First-principles data

| formula | space group | theory | result | experimental value |
|---|---|---|---|---|
| Na4PaNp3N8 | R-3m, no. 166 | r2SCAN meta-GGA | cohesive energy of the solid 5.08 eV per atom; total DOS at the Fermi energy 0.15 per eV per atom; bare linear specific-heat coefficient γ_b 5.6 mJ/(mol K²); D_calc 7.94 g/cm^3; spin-orbit-corrected formation energy per atom -1.230 eV per atom | - |
| Na4ScNp3N8 | C2/m, no. 12 | r2SCAN meta-GGA | cohesive energy of the solid 4.88 eV per atom; total DOS at the Fermi energy 0.04 per eV per atom; bare linear specific-heat coefficient γ_b 1.4 mJ/(mol K²); D_calc 7.10 g/cm^3; spin-orbit-corrected formation energy per atom -1.187 eV per atom | - |
| ZnIn7 | Fm-3m, no. 225 | r2SCAN meta-GGA | cohesive energy of the solid 2.22 eV per atom; total DOS at the Fermi energy 0.39 per eV per atom; bare linear specific-heat coefficient γ_b 7.36 mJ/(mol K²); D_calc 7.22 g/cm^3 | - |
| V6PtAl5 | Immm | r2SCAN meta-GGA | cohesive energy of the solid 4.77 eV per atom; total DOS at the Fermi energy 0.35 per eV per atom; bare linear specific-heat coefficient γ_b 9.8 mJ/(mol K²); D_calc 6.07 g/cm^3; spin-orbit-corrected formation energy per atom -0.464 eV per atom | - |
| EuNi4B | P6/mmm, no. 191 | r2SCAN meta-GGA | cohesive energy of the solid 4.79 eV per atom; total DOS at the Fermi energy 0.97 per eV per atom; bare linear specific-heat coefficient γ_b 13.74 mJ/(mol K²); D_calc 8.79 g/cm^3 | - |
| Mn2ZnGa | P4/mmm | r2SCAN meta-GGA | cohesive energy of the solid 2.84 eV per atom; total DOS at the Fermi energy 0.42 per eV per atom; bare linear specific-heat coefficient γ_b 3.96 mJ/(mol K²); D_calc 7.14 g/cm^3 | - |
| CeCd11 | Pm-3m | r2SCAN meta-GGA | cohesive energy of the solid 1.50 eV per atom; total DOS at the Fermi energy 0.30 per eV per atom; bare linear specific-heat coefficient γ_b 8.4 mJ/(mol K²); D_calc 8.38 g/cm^3 | - |
| U3Cu2Sb3 | P63/mmc | r2SCAN meta-GGA | cohesive energy of the solid 4.49 eV per atom; total DOS at the Fermi energy 0.35 per eV per atom; bare linear specific-heat coefficient γ_b 6.56 mJ/(mol K²); D_calc 9.86 g/cm^3; spin-orbit-corrected formation energy per atom -0.497 eV per atom | - |
| TiCr6Mn2 | C2/m, no. 12 | r2SCAN meta-GGA | cohesive energy of the solid 3.54 eV per atom; total DOS at the Fermi energy 0.42 per eV per atom; bare linear specific-heat coefficient γ_b 8.82 mJ/(mol K²); D_calc 6.42 g/cm^3 | - |
| PuSb2 | Cmce, no. 64 | r2SCAN+rVV10 | cohesive energy of the solid 3.81 eV per atom; total DOS at the Fermi energy 0.46 per eV per atom; bare linear specific-heat coefficient γ_b 3.27 mJ/(mol K²); D_calc 9.71 g/cm^3; spin-orbit-corrected formation energy per atom -0.710 eV per atom | - |
| Bi16Te3 | R-3m, no. 166 | r2SCAN+rVV10 | cohesive energy of the solid 2.61 eV per atom; total DOS at the Fermi energy 0.06 per eV per atom; bare linear specific-heat coefficient γ_b 2.9 mJ/(mol K²); D_calc 9.24 g/cm^3; spin-orbit-corrected formation energy per atom -0.052 eV per atom | - |
| BiSb | Imm2, no. 44 | r2SCAN+rVV10 | cohesive energy of the solid 2.68 eV per atom; total DOS at the Fermi energy 0.03 per eV per atom; bare linear specific-heat coefficient γ_b 0.14 mJ/(mol K²); D_calc 8.31 g/cm^3; spin-orbit-corrected formation energy per atom 0.028 eV per atom | BiSb (R-3m): density 8.392 g/cm³ (284.15 K, specific gravity of Bi-Sb alloy) |
| Cr2Pd4Pt3 | C2/m, no. 12 | r2SCAN meta-GGA | cohesive energy of the solid 4.69 eV per atom; total DOS at the Fermi energy 1.13 per eV per atom; bare linear specific-heat coefficient γ_b 23.85 mJ/(mol K²); D_calc 13.91 g/cm^3; spin-orbit-corrected formation energy per atom -0.198 eV per atom | - |
| Cr6NiRh5 | Immm, no. 71 | r2SCAN meta-GGA | cohesive energy of the solid 4.52 eV per atom; total DOS at the Fermi energy 1.04 per eV per atom; bare linear specific-heat coefficient γ_b 29.4 mJ/(mol K²); D_calc 9.21 g/cm^3 | - |
| AmPdH3 | Pm-3m, no. 221 | r2SCAN meta-GGA | cohesive energy of the solid 3.18 eV per atom; total DOS at the Fermi energy 0.25 per eV per atom; bare linear specific-heat coefficient γ_b 2.90 mJ/(mol K²); D_calc 10.8 g/cm^3; spin-orbit-corrected formation energy per atom -0.481 eV per atom | - |
| In5Bi | R32, no. 155 | r2SCAN meta-GGA | cohesive energy of the solid 2.34 eV per atom; total DOS at the Fermi energy 0.46 per eV per atom; bare linear specific-heat coefficient γ_b 6.54 mJ/(mol K²); D_calc 7.80 g/cm^3; spin-orbit-corrected formation energy per atom 0.034 eV per atom | - |